HSE06 predicts that CmO2 in Fm-3m has a computed band gap of 0.00 eV.